Computed values

We ran HSE06 hybrid DFT on orthorhombic SnSO₄ [No. 62] and found that its energy of formation is -1.4 eV/atom. Experiment gives it a formation enthalpy of -887 kJ/mol (298.15 K). We ran G0W0 from r²SCAN (with r²SCAN's spin-orbit coupling added) on tetragonal Ca₃Zn₂As₂H₄ [No. 139] and found that its calculated least direct gap by G0W0 with spin-orbit coupling is 2.23 eV and its calculated excess of the least direct gap over the band gap by G0W0 with spin-orbit coupling is 0.52 eV.